Computed values

| Formula | Symmetry | Theory | Adsorption energy of CO by HSE06 [eV] |
|---|---|---|---|
| ordered ZnTe<sub>0.25</sub>Se<sub>0.75</sub>(11-20) slab | R3m, no. 160 | the study of adsorption in HSE06 (starting from r²SCAN+rVV10's structures) | -0.21 |